DFT results

CrCoP<sub>2</sub> (Pmn2<sub>1</sub>)
functional: r2SCAN + SOC
theoretical maximum energy product: 52 kJ/m³
spin part of the magnetisation: 0.51 T

TiNi<sub>5</sub>Pt<sub>6</sub> (C2/m)
functional: r2SCAN + SOC
theoretical maximum energy product: 30 kJ/m³
spin part of the magnetisation: 0.39 T